Calculated properties

1. MgAgAs [Pnma]: r²SCAN cell volume 228.1 Å³, number of atoms in the cell 12
2. SnRb4O4 [P-1, triclinic]: r²SCAN cell volume 406.4 Å³, number of formula units Z 2
3. Ga2InBAs4 [R3m, rhombohedral]: SevenNet-l3i5 (machine-learned potential) cell volume (hexagonal axes, Z = 3) 541.0 Å³
4. CaLiP [Pnma, orthorhombic]: r²SCAN cell volume 228.0 Å³, number of formula units Z 4
5. Nb3TaAs2Sb2 [Cm, monoclinic]: r2SCAN+rVV10 cell volume (16 atoms) 309.9 Å³
6. Ti3Rh2CoAl3 [P-62m]: r²SCAN cell volume (9 atoms) 131.0 Å³, volume per atom 14.56 Å³
7. GaLu3SrSiO9 [P21/c, monoclinic]: r²SCAN cell volume 809.4 Å³, number of atoms in the cell 60
8. Cu2ZnSiSe2Te2 [Fmm2]: HISS cell volume 763.6 Å³, number of formula units Z 4
9. In3Ru [P42/mnm, tetragonal]: SCAN cell volume 354.7 Å³, number of atoms in the cell 16
10. zinc-blende AlP: r2SCAN+D3(BJ) cell volume 162.7 Å³, number of formula units Z 4
11. Cs6OSe2 [P-3m1, trigonal]: PBEsol cell volume (9 atoms) 332.7 Å³
12. Ta2Ni9Cu [P4/mmm]: r²SCAN cell volume 138.7 Å³, number of formula units Z 1
13. InPt2TiCa [I-4m2, tetragonal]: r²SCAN cell volume (Z = 2) 207.5 Å³
14. Hg4SSe2Te [Pmm2, orthorhombic]: r²SCAN cell volume 240.4 Å³, number of formula units Z 1
15. L12 Cu3Pt: rev-vdW-DF2 cell volume (4 atoms) 51.77 Å³
16. NaMo2O2(PO4)(P2O7) [P21/c]: r2SCAN+U cell volume 997.9 Å³, number of atoms in the cell 76, volume per atom 13.13 Å³